compound  space group  theory  result  experiment
TlTaCl6  P-1  r2SCAN+rVV10  theoretical density 4.58 g cm⁻³; E<sub>compound</sub> − E<sub>competing</sub> phases 22 meV/atom; cohesive energy 3.90 eV atom⁻¹  -
TaAg<sub>2</sub>LiS<sub>4</sub>  I-42m, no. 121  r2SCAN+rVV10  theoretical density 5.17 g cm⁻³; E<sub>compound</sub> − E<sub>competing</sub> phases 57 meV/atom; cohesive energy 4.35 eV atom⁻¹  -
LiI3  P-62c  r2SCAN+D4  theoretical density 4.23 g cm⁻³; DOS at E<sub>F</sub> 0.15 per eV per atom  -
Mn<sub>3</sub>S<sub>3</sub>·2H<sub>2</sub>O  C2, no. 5  r2SCAN+rVV10  theoretical density 3.23 g cm⁻³; E<sub>compound</sub> − E<sub>competing</sub> phases 68 meV/atom; cohesive energy 3.90 eV atom⁻¹  -
Na<sub>2</sub>CO<sub>3</sub>  C2/m, no. 12  DFT (r2SCAN)  theoretical density 2.61 g cm⁻³; E<sub>compound</sub> − E<sub>competing</sub> phases -234 meV/atom; cohesive energy 4.92 eV atom⁻¹  density = 2.5 g/cm³ (powder, 298 K, approximate value), cohesive energy = 2809.5 kJ/mol (enthalpy of atomisation at 298 K)
Pt<sub>3</sub>LiB  P-62m, no. 189  DFT (r2SCAN)  theoretical density 14.54 g cm⁻³; cohesive energy 5.52 eV atom⁻¹; DOS at E<sub>F</sub> 0.32 per eV per atom  -
GeNF  Pca2<sub>1</sub>, no. 29  r2SCAN+rVV10  theoretical density 4.68 g cm⁻³; E<sub>compound</sub> − E<sub>competing</sub> phases -14 meV/atom; cohesive energy 4.49 eV atom⁻¹  -
SbAsO4  C2/c  r2SCAN+D4  theoretical density 5.84 g cm⁻³  -
CuY<sub>2</sub>AgTe<sub>4</sub>  P3m1, no. 156  r2SCAN+rVV10  theoretical density 6.04 g cm⁻³; E<sub>compound</sub> − E<sub>competing</sub> phases 32 meV/atom; cohesive energy 4.30 eV atom⁻¹  -
CaIn5Sn2  P4/mmm  DFT (r2SCAN)  theoretical density 6.69 g cm⁻³; E<sub>compound</sub> − E<sub>competing</sub> phases 67 meV/atom; cohesive energy 2.73 eV atom⁻¹; DOS at E<sub>F</sub> 0.48 per eV per atom  -
Fe4GeN5  P1  DFT (r2SCAN)  theoretical density 5.41 g cm⁻³; E<sub>compound</sub> − E<sub>competing</sub> phases 44 meV/atom; cohesive energy 4.75 eV atom⁻¹; DOS at E<sub>F</sub> 0.12 per eV per atom  -
Mn<sub>5</sub>Na<sub>6</sub>Te<sub>8</sub>  C2, no. 5  DFT (r2SCAN)  theoretical density 4.10 g cm⁻³; E<sub>compound</sub> − E<sub>competing</sub> phases 22 meV/atom; cohesive energy 3.01 eV atom⁻¹  -